Calculated properties

compound	space group	theory	result
Hf2InSc2N5	R-3m, #166	SevenNet-l3i5 (machine-learned potential)	volume of the conventional unit cell (hexagonal axes) 385.3 Å³; number of formula units Z 3
cubic titanium(IV) carbide	-	PBEsol	unit cell volume 79.33 Å³; number of atoms in the cell 8; volume per atom 9.916 Å³
RbCaAsO4	Cmcm	r2SCAN	volume of the conventional unit cell 441.0 Å³; number of atoms in the cell 28
Zr2Mn12As7	P-6	PBE	unit-cell volume (Z = 1) 297.4 Å³; volume per atom 14.16 Å³
FeY2S4	P-1, #2	r²SCAN+rVV10	unit cell volume 899.2 Å³; number of formula units Z 6
ZrHgI2	R3m, #160	r²SCAN+rVV10	conventional cell volume (hexagonal axes) 396.1 Å³; number of formula units Z 3
W3NiP2	P21/m	r2SCAN	cell volume 160.4 Å³; number of formula units Z 2; volume per atom 13.37 Å³
caesium hexafluoronickelate(IV) (Cs2NiF6)	Fm-3m, #225	r2SCAN	cell volume 699.2 Å³; number of atoms in the cell 36
Nb2Si3C5	P3m1, #156	PBEsol	volume of the unit cell 118.0 Å³; number of formula units Z 1; volume per atom 11.80 Å³
cubic zinc(II) sulfide	-	PBE+D3	unit cell volume 154.8 Å³; number of atoms in the cell 8
NbMoCN	P3m1, #156	PBE	cell volume V (Z = 1) 42.81 Å³
InB4N5	Imm2, #44	LDA	conventional cell volume (Z = 2) 143.8 Å³